trigonal scandium iridium oxide Sc2IrO6 [P321] by r²SCAN -> cell volume (27 atoms) 315.4 Å³
orthorhombic Fe4Ni3Pt4 intermetallic [Immm] by r²SCAN -> cell volume 286.4 Å³, number of atoms in the cell 22
orthorhombic Ti4RhPd intermetallic [Cmmm] by r²SCAN -> cell volume (Z = 2) 186.8 Å³
C3H2N2Cl12 [P1] by r²SCAN+D4 -> cell volume 438.9 Å³, number of atoms in the cell 19
hexagonal W2Ru3Ir3 intermetallic [P-6m2] by SOGGA -> cell volume (8 atoms) 111.6 Å³
triclinic ruthenium lead phosphide RuPb4P4 [P1] by r²SCAN -> cell volume (9 atoms) 220.9 Å³
monoclinic Al2As6Ga2In3Sb [Cm] by HSE06 -> cell volume 726.6 Å³, number of formula units Z 2, volume per atom 25.95 Å³
monoclinic BiCl4Sb3Se4 [Cm] by LDA -> cell volume 644.8 Å³, number of formula units Z 2